Within SevenNet-0+D3(BJ) (machine-learned potential), ordered GaTe$_{0.5}$Se$_{0.5}$ (space group R3m) is found to have a conventional cell volume (hexagonal axes, 12 atoms) of 325.3 Å³ and a volume per atom of 27.11 Å³.

In4 S1 Se3 (space group P3m1) was studied in LDA, where its unit cell volume equals 220.9 Å³, its number of formula units Z equals 1 and its volume per atom equals 27.61 Å³.

Within SevenNet-l3i5 (machine-learned potential), Ce1 N1 O4 (space group I4$_{1}$/amd) is found to have a volume of the conventional unit cell (24 atoms) of 287.7 Å³.

Within r2SCAN, Ni1 O4 Sr2 (space group Fd$\bar{3}$m) is found to have a volume of the conventional unit cell of 853.4 Å³ and a number of atoms in the cell of 56.

Al1 Ta2 V3 (space group R$\bar{3}$m) was studied in BEEF-vdW, where its unit cell volume (hexagonal axes, Z = 3) equals 275.1 Å³.

Within SevenNet-l3i5 (machine-learned potential), Hf2ZrTiO8 (space group C222) is found to have a cell volume V (24 atoms) of 329.4 Å³.

Within r²SCAN+SOC, BaZrS3 (space group Cmmm) is found to have a conventional cell volume of 511.4 Å³, a number of formula units Z of 4 and a volume per atom of 25.57 Å³.

Within r2SCAN, Pb1 S5 Sn4 (space group R$\bar{3}$m) is found to have a conventional cell volume (hexagonal axes, 30 atoms) of 748.1 Å³.

Within HSE06, Ir2 Zn3 (space group R$\bar{3}$m) is found to have a conventional cell volume (hexagonal axes, 15 atoms) of 208.1 Å³.

Within r²SCAN+rVV10, Pb1 Po1 Te1 (space group Fmmm) is found to have a cell volume V of 822.7 Å³ and a number of formula units Z of 8.

Within PET-OMat-S (machine-learned potential), Pb1 Si5 (space group P2$_{1}$/m) is found to have a volume of the conventional unit cell (12 atoms) of 278.9 Å³.

zinc orthostannate (space group Pbam) was studied in PBE, where its unit cell volume equals 168.5 Å³ and its number of atoms in the cell equals 14.